Computed values

When Rh3MgB (P63/mmc, #194) is calculated with r²SCAN, the per-atom electron population of the occupied Rh(4d) states is 8.4, the normalized first moment of the occupied Rh 4d projected density of states about EF is -2.65 eV, the per-atom electron population of the occupied B(2p) states is 2.3 and the normalized first moment of the occupied B 2p projected density of states about EF is -5.08 eV.
When MgHg2CdTe4 (I-42m) is calculated with r2SCAN+rVV10, the highest phonon frequency ω_max is 260 cm⁻¹, the highest longitudinal-optic mode frequency at the Brillouin zone centre is 260 cm⁻¹, the average phonon wavenumber is 107 cm⁻¹, the first-moment Debye temperature is 206 K, the widest gap in the phonon density of states is 91 cm⁻¹ and the zero-point vibrational energy (ZPVE) is 19.9 meV per atom.
We ran r²SCAN on NiSrSO2 (Cmcm, #63) and found that its mean separation ⟨d⟩ between sulfur and its 2 closest neighbors is 2.295 Å.
When In2SiPo (I-42d, #122) is calculated with HSE06+D3, the calculated minimum direct band gap is 0.53 eV, the theoretical density is 6.11 g/cm³ and the energy relative to the most stable decomposition products is 141 meV per atom.
We ran r²SCAN on Ga4PdRhY2 (Amm2, #38) and found that its resistivity–mean free path product along the worst axis is 20.8 ×10⁻¹⁶ Ω m².
We ran a learned potential, on a structure that the potential relaxed and DFT didn't on ReMo2C2N (P63/mmc, #194) and found that its equilibrium volume V0 from ML force field relaxation only (no DFT relaxation) is 9.98 A^3/atom, its MLIP formation energy (MLIP-relaxed structure, no DFT relaxation) is -0.110 eV per atom and its MLP-predicted formation energy with respect to competing phases for a structure relaxed by the MLP only, without DFT is 131 meV per atom.
We ran r²SCAN on RuSr2Rb3O6 (C2/m, #12) and found that its energy offset ΔE to the next same-spin valence band is 0.00 eV.
We ran HSE06 on P on Si's site next to P on Si's site in HfSiO4 (I41/amd) (remark: some electrons of P_Si–P_Si(-6) may be the host's own; P_Si–P_Si(-6) may not be converged; the host may rearrange around P_Si–P_Si(-6); shallow levels aren't counted) and found that its most negative stable charge state is -6 e.